First-principles data

Crystal & Space group & experimental value & Method & Result \\
\hline
SnPTe3 & Pc & - & r2SCAN+rVV10 & elastic constant (C44) 14.8 GPa; elastic constant (C55) 13.2 GPa; elastic constant (C66) 13.6 GPa; elastic constant (C15) -1.2 GPa; elastic constant (C25) 3.0 GPa; elastic constant (C35) 4.4 GPa \\
cubic CdS(110)/cubic Ge(110) heterojunction & - & the interface of Ge with CdS: valence band offset 1.75 eV (in size, amorphous Ge on cleaved CdS, photoemission), conduction band offset 0 eV (in size, amorphous Ge on cleaved CdS, photoemission) & r2SCAN+rVV10 with HSE06 band edges & valence offset (film less substrate) -1.90 eV; conduction offset (film less substrate) -0.465 eV \\